EuCl3 (europium(III) chloride) (P2_1/m) / r2SCAN+rVV10 / mean on site force constant (Eu): 93 N/m / mean on site force constant (Cl): 65 N/m
V3Si2O8 (Cmce), (011) surface / r²SCAN / surface energy: 1.74 J/m2
α-VO(SO4) (P4/n), at 600 K / r2SCAN+U+rVV10 / frequency below which heat is carried (50%): 98 cm-1 / frequency below which heat is carried (90%): 339 cm-1
Pd5Pt4Ga4 (I4/m) / r²SCAN / states at the Fermi level per eV per atom of its element (Pd 4d): 0.26 / states at the Fermi level per eV per atom of its element (Pt 5d): 0.37 / states at the Fermi level per eV per atom of its element (Ga 4s): 0.065 / states at the Fermi level per eV per atom of its element (Ga 4p): 0.28
NbNiS2 (P2_1/c) / r2SCAN+rVV10 / quadrupole coupling size (Nb): 66.3 MHz / highest NQR line (Nb): 10.6 MHz
RuCuP (Pmn2_1) / r²SCAN / interband ε2 (3 eV): 13 / interband ε2 (5 eV): 7.7
CdIn2O4 (cadmium indate) (I4_1/amd), arsenic-on-cadmium substitution (AsCd), 1 in 4 / HSE (remark: doubtful: the cell isn't fully relaxed) / theoretical widest gap near the Fermi level: 1.495 eV / theoretical gap between filled and empty levels: 0.000 eV
TlS (thallium monosulfide) (R-3m) / r2SCAN+rVV10 / interband ε2 (0.5 eV): 0.53 / interband ε2 (0.75 eV): 0.65 / interband ε2 (1 eV): 2.7 / interband ε2 (1.25 eV): 11 / interband ε2 (1.5 eV): 19 / interband ε2 (2 eV): 8.0
C9H4Br3N (P2_1/c) / r2SCAN+rVV10 / theoretical least direct gap: 2.91 eV
Ti3NbSn2C2 (P3m1) / r²SCAN / volume: 15.1 Å³/atom
Rb4Ge(P2S6)2 (C2/c) / BEEF-vdW / energy of formation: -0.72 eV/atom
C16H20MnN8O6 (P-1) / r2SCAN with spin–orbit coupling / magnetic anisotropy constant: 0.0087 MJ/m³ / magnetic anisotropy energy: 0.025 meV per magnetic atom / spin magnetisation: 0.13 T
tetragonal YSi2(001)/full-Heusler Co2FeSi(100) / r2SCAN+rVV10 / work of separation: 5.53 J/m² / shortest distance across: 2.29 Å / contact potential: 0.198 eV
Mn2FeNi4Cd4 (P4/mmm) / r²SCAN / bulk modulus: 63 GPa
Ca2Rh5GaB2 (P4/mbm) / r²SCAN / interband ε2 (3 eV): 11 / interband ε2 (5 eV): 7.1
La2Mn2O3Se2 (I4/mmm) / Meep, on r2SCAN with the gap of HSE06 / wire-grid extinction ratio at 248 nm: 19.0 dB / wire-grid transmittance at 248 nm: 53 %
Ti4GeC3 (P63/mmc) / r²SCAN / absorption of a small sphere in water (400 to 700 nm): 13 μm²/μm³ / absorption of a small sphere in water (700 to 1350 nm): 4.7 μm²/μm³
CdSnF6 (R-3) / r²SCAN / hole mass (in the ab plane): 5.0 m_e / hole mass (along c): 3.5 m_e
alpha-quartz silica, magnesium-copper pair (Mg_Si–Cu_i) / HSE (remark: Mg_Si–Cu_i(+1) can rearrange into a lower defect; Mg_Si–Cu_i(0) can rearrange into a lower defect; Mg_Si–Cu_i can rearrange into a lower defect) / transition level above valence band (+1/0): 1.17 eV / transition level below conduction band (+1/0): 6.61 eV
La4As2SbBi (P2/m), +2.4% uniaxial strain along [100], other dimensions held / HSE / theoretical band gap: 0.00 eV
Cu2C4N2H3SCl (P-1) / r2SCAN+rVV10 / elastic constant (C24): -5.3 GPa / elastic constant (C25): 10.2 GPa / elastic constant (C26): -21.2 GPa / elastic constant (C34): -1.8 GPa / elastic constant (C35): -5.3 GPa / elastic constant (C36): -0.2 GPa
La2Mg2Al15 (R-3m) / r²SCAN / field gradient Vzz (La): 2.58 ×10²¹ V/m² / field gradient's asymmetry (La): 0.00 / quadrupole coupling size (La): 12.8 MHz / highest NQR line (La): 2.75 MHz / field gradient Vzz (Mg): 0.06 ×10²¹ V/m² / field gradient's asymmetry (Mg): 0.00
CrCu5 (Cmmm) / r²SCAN (remark: not the ground state) / lowest optical phonon at the zone centre (negative if imaginary): 149.9 cm⁻¹
rhombohedral RbLaO2(10-14)/tetragonal AlGaAs2(112) [zincblende (110)] / r2SCAN+rVV10 / work of separation: 0.91 J/m² / shortest distance across: 1.76 Å / interface dipole: -3.34 eV